DFT results

Compound	Space group	Functional	Unit cell volume [Å³]	Number of atoms in the cell
zinc oxide	F-43m	PBEsol	94.25	8